Compound, Symmetry, Functional, Result
Ba3SrB24, "P4/mmm, No. 123", r2SCAN, imaginary dielectric function ε_2 (interband only) at 0.5 eV 0.01; imaginary dielectric function ε_2 (interband only) at 0.75 eV 0.01; imaginary dielectric function ε_2 (interband only) at 1 eV 0.03; imaginary dielectric function ε_2 (interband only) at 1.25 eV 0.05; imaginary dielectric function ε_2 (interband only) at 1.5 eV 0.11; imaginary dielectric function ε_2 (interband only) at 2 eV 2.3
Y3Mg3PdCuAu, "P-6, No. 174", r2SCAN, imaginary dielectric function ε_2 (interband only) at 3 eV 8.0; imaginary dielectric function ε_2 (interband only) at 5 eV 5.5